* VRbI3 (space group P63/mmc): MACE-MPA-0 (machine-learned potential) (remark: not the ground state) enthalpy of formation -1.01 eV/atom
* Al2Zn5 (space group C2/c): DFT (PBEsol) enthalpy of formation 0.05 eV/atom
* NiPtCo2 (space group P4/mmm): RPA@PBEsol (remark: doubtful: it includes the strain energy of another functional's geometry) enthalpy of formation -0.11 eV/atom
* Ba2GdZrO6 (space group C2/m): r2SCAN meta-GGA enthalpy of formation -3.25 eV/atom